[r2SCAN+rVV10] Nb2PdSe2S4 (C2/m): elastic constant C44 = 27.6 GPa, elastic constant C55 = 17.5 GPa, elastic constant C66 = 8.1 GPa, elastic constant C15 = 3.5 GPa, elastic constant C25 = 4.5 GPa, elastic constant C35 = 20.8 GPa
[r²SCAN] Mg3Pt5 (Cmmm): elastic constant C11 = 213 GPa, elastic constant C12 = 148 GPa, elastic constant C13 = 130 GPa, elastic constant C22 = 241 GPa, elastic constant C23 = 135 GPa, elastic constant C33 = 242 GPa